{"formula": "CsThS2F", "sg": "P21/m, no. 11", "xc": "r2SCAN+rVV10", "absolute value of the nuclear quadrupole coupling constant of thorium [MHz]": 1547, "highest nuclear quadrupole resonance frequency of thorium [MHz]": 454, "V_zz(F) [×10²¹ V/m²]": 1.12, "η_Q(F)": 0.02}
{"formula": "ZnInGaSeS3", "sg": "P1", "xc": "DFT-r2SCAN", "absolute value of the nuclear quadrupole coupling constant of indium [MHz]": 29.4, "highest nuclear quadrupole resonance frequency of indium [MHz]": 4.60, "V_zz(Ga) [×10²¹ V/m²]": 0.79, "η_Q(Ga)": 0.25, "absolute value of the nuclear quadrupole coupling constant of gallium [MHz]": 3.26, "highest nuclear quadrupole resonance frequency of gallium [MHz]": 1.65}
{"formula": "BaCa2LaIr", "sg": "P4/mmm, no. 123", "xc": "DFT-r2SCAN", "absolute value of the nuclear quadrupole coupling constant of calcium [MHz]": 5.71, "highest nuclear quadrupole resonance frequency of calcium [MHz]": 1.22, "η_Q(La)": 0.00}
{"formula": "NaBeH3", "sg": "P21/c, no. 14", "xc": "DFT-r2SCAN", "absolute value of the nuclear quadrupole coupling constant of beryllium [MHz]": 0.813, "highest nuclear quadrupole resonance frequency of beryllium [MHz]": 0.426}
{"formula": "VFe4Co", "sg": "P4/mmm, no. 123", "xc": "DFT-r2SCAN", "absolute value of the nuclear quadrupole coupling constant of cobalt [MHz]": 8.74, "highest nuclear quadrupole resonance frequency of cobalt [MHz]": 1.87}
{"formula": "CsCuPuTe3", "sg": "Cmcm, no. 63", "xc": "r2SCAN+rVV10", "absolute value of the nuclear quadrupole coupling constant of copper [MHz]": 0.779, "highest nuclear quadrupole resonance frequency of copper [MHz]": 0.399}
{"formula": "Ru2MnGe", "sg": "P4/mmm, no. 123", "xc": "DFT-r2SCAN", "absolute value of the nuclear quadrupole coupling constant of manganese [MHz]": 21.1, "highest nuclear quadrupole resonance frequency of manganese [MHz]": 6.34, "V_zz(Ge) [×10²¹ V/m²]": 4.37, "η_Q(Ge)": 0.00, "absolute value of the nuclear quadrupole coupling constant of germanium [MHz]": 20.7, "highest nuclear quadrupole resonance frequency of germanium [MHz]": 3.45}
{"formula": "MnRuZn2", "sg": "I4/mmm", "xc": "DFT-r2SCAN", "absolute value of the nuclear quadrupole coupling constant of ruthenium [MHz]": 45.6, "highest nuclear quadrupole resonance frequency of ruthenium [MHz]": 13.7, "V_zz(Zn) [×10²¹ V/m²]": -4.09, "η_Q(Zn)": 0.00, "absolute value of the nuclear quadrupole coupling constant of zinc [MHz]": 12.1, "highest nuclear quadrupole resonance frequency of zinc [MHz]": 3.62}